Simulation summary

Ga2Al3Sb4As (Imm2) by r2SCAN meta-GGA → volume of the conventional unit cell 557.3 Å³, number of formula units Z 2